| Compound | Symmetry | Functional | Result |
|---|---|---|---|
| BaPb | Cmcm, No. 63 | r²SCAN+rVV10 | flat-surface solar absorptance 56 %; plasmonic FOM (−Re ε/Im ε) at 800 nm 0.00 |
| 1T-palladium diselenide | - | r²SCAN+rVV10 | flat-surface solar absorptance 32 %; plasmonic FOM (−Re ε/Im ε) at 633 nm 0.29; 633 nm reflectivity 66 %; T_vis (daylight, 10 nm thick film) 16 %; reflectance contrast between polarisations at 633 nm 7 points; imaginary part of the interband dielectric function averaged over 800–2500 nm 45.6 |
| LuSi2 | P6/mmm | r²SCAN+rVV10 | flat-surface solar absorptance 30 %; plasmonic FOM (−Re ε/Im ε) at 633 nm 0.68; 633 nm reflectivity 70 %; T_vis (daylight, 10 nm thick film) 17 %; reflectance contrast between polarisations at 633 nm 22 points; median-to-maximum ratio of the plasma frequencies along the three principal axes 1 |
| CaMg | Pm-3m, No. 221 | r2SCAN | flat-surface solar absorptance 30 %; plasmonic FOM (−Re ε/Im ε) at 250 nm 0.44; 250 nm reflectivity 32 %; T_vis (daylight, 10 nm thick film) 42 % |